Computed values

Q: What does the Bethe-Salpeter equation for an X-ray absorption spectrum (on r2SCAN's bands) give for Bi₂Sn₂S₅ (space group P-3m1, no. 164) (remark: at one of S's 3 sites)?
A: The S K-edge XANES first-peak cross section (BSE) is 0.46 Mb.